{"compound": "MnAuAl2", "space_group": "No. 123", "method": "DFT (r2SCAN)", "field gradient Vzz (Mn) [×10²¹ V/m²]": -0.65, "field gradient's asymmetry (Mn)": 0.00, "quadrupole coupling size (Mn) [MHz]": 5.18, "highest NQR line (Mn) [MHz]": 1.55, "field gradient Vzz (Al) [×10²¹ V/m²]": 1.15, "field gradient's asymmetry (Al)": 0.39}